Computed values

formula & symmetry & functional & result \\
\hline
tetragonal CoZn$_{3}$ & I4/mmm, No. 139 & r²SCAN & energy above hull 34 meV/atom; cohesive energy 2.32 eV/atom; states at Fermi level 0.13 per eV per atom; unenhanced Sommerfeld coefficient 1.24 mJ/(mol K²); density 8.33 g/cm³ \\
tetragonal LaScMgZn & P4mm, No. 99 & r²SCAN & energy above hull 60 meV/atom; cohesive energy 2.99 eV/atom; states at Fermi level 0.88 per eV per atom; unenhanced Sommerfeld coefficient 8.24 mJ/(mol K²); density 4.60 g/cm³ \\
monoclinic CaAuAl & P2$_{1}$/m, No. 11 & r²SCAN & energy above hull 31 meV/atom; cohesive energy 3.75 eV/atom; states at Fermi level 0.48 per eV per atom; unenhanced Sommerfeld coefficient 3.42 mJ/(mol K²); density 6.85 g/cm³; formation energy with spin-orbit coupling -0.747 eV/atom \\
orthorhombic AcCoSn$_{2}$ & Cmcm, No. 63 & r²SCAN & energy above hull 8 meV/atom; cohesive energy 4.18 eV/atom; states at Fermi level 0.31 per eV per atom; unenhanced Sommerfeld coefficient 2.88 mJ/(mol K²); density 8.55 g/cm³; formation energy with spin-orbit coupling -0.490 eV/atom \\